Calculated properties

Task: estimate the a learned potential, harmonic, on a structure that the potential relaxed and DFT didn't result for BeAgSc2 [Fm-3m, no. 225].
Answer: ω_upper/ω_lower of the lowest phonon gap (MLIP, 1 if none) 1.18, ZPE (MLIP) 35.5 meV per atom and vibrational contribution to the entropy at T = 298 K (ML potential) 128.8 J/(mol K)

Q: What does r2SCAN+rVV10, harmonic give for BaNa2K2Sb2 [R-3m, no. 166] (element: Ba)?
A: The band-edge frequency ratio f_upper/f_lower of the first phononic bandgap calculated with r2SCAN (1 if no gap exists) is 1.3, the E_ZPE (r2SCAN) is 18.9 meV per atom, the S_vib(298 K, r2SCAN) is 323.4 J/(mol K), the average vibrational frequency of Ba (r2SCAN) is 65 1/cm, the Ba-sublattice mean force constant at the r2SCAN level is 44 N/m and the one-dimensional root-mean-square displacement of barium at 0 K from r2SCAN is 0.0507 Å.

Experiment gives Si (cubic, Fd-3m) at ambient pressure a heat capacity of 20 J/(mol K) (single crystal) and a standard entropy of 4.5 cal/(mol K). Experiment gives Si (diamond, Fd-3m) at ambient pressure a Grüneisen parameter of 0.44.
Task: estimate the GGA-PBE result for diamond cubic elemental silicon (Si) [Fd-3m, no. 227] (at 4 GPa).
Answer: mean Gruneisen parameter ⟨γ⟩ (300 K) 0.316, heat capacity Cp at 300 K 19.71 J/(mol K) and entropy at 298.15 K 19.19 J/(mol K)

Q: What does a learned potential, harmonic, on a structure that the potential relaxed and DFT didn't give for AlCoCa3O6 [R-3c, no. 167] (element: Ca)?
A: The ω_upper/ω_lower of the lowest phonon gap (MLIP, 1 if none) is 1, the ZPE (MLIP) is 70.3 meV per atom, the vibrational contribution to the entropy at T = 298 K (ML potential) is 178 J/(mol K), the MLIP-predicted mean calcium phonon frequency is 240 1/cm and the rms displacement of Ca along one axis at 298 K from a machine-learned potential is 0.068 Å.

Task: estimate the GGA-PBEsol result for Zn3V [Pm-3m, no. 221].
Answer: lowest Γ-point phonon frequency excluding acoustic modes (imaginary reported as negative) 160.9 1/cm, mean linear expansion coefficient α at 300 K 12.43 ×10⁻⁶ K⁻¹, mean Gruneisen parameter ⟨γ⟩ (300 K) 1.708, heat capacity Cp at 300 K 96.44 J/(mol K) and entropy at 298.15 K 122.88 J/(mol K)

Task: estimate the GGA-PBEsol result for ordered Zn0.25Hg0.75Te [P-43m, no. 215].
Answer: mean linear expansion coefficient α at 300 K 6.698 ×10⁻⁶ K⁻¹, mean Gruneisen parameter ⟨γ⟩ (300 K) 0.714, heat capacity Cp at 300 K 49.00 J/(mol K) and entropy at 298.15 K 100.12 J/(mol K)

In the lab, BN (phase not stated) at ambient pressure shows a standard entropy of 3.54 cal/(mol K) (298 K).
Q: What does GGA-PBEsol give for w-boron nitride (BN) (at 16 GPa)?
A: The entropy at 298.15 K is 6.334 J/(mol K).

Task: estimate the PBEsol, quasi-harmonic to first order, at constant pressure result for ZrY2O5 [P2_1/m, no. 11].
Answer: PBEsol specific heat at constant pressure at 300 K 160.8 J/(mol K)